Na2Pb2O3 [C2/m] / hybrid DFT (HSE06) / computed energy band gap of an isolated layer: 3.62 eV
Ca2AtBr3 [R-3m] / r²SCAN+rVV10 / computed energy band gap of an isolated layer: 4.51 eV / computed monolayer band gap with spin-orbit coupling: 3.81 eV
TaHSe2 [R3m] / r²SCAN+rVV10 / computed energy band gap of an isolated layer: 2.79 eV / computed monolayer direct band gap: 2.87 eV / computed monolayer band gap with spin-orbit coupling: 2.56 eV
TlBr [Cmcm] / hybrid DFT (HSE06) / computed energy band gap of an isolated layer: 3.82 eV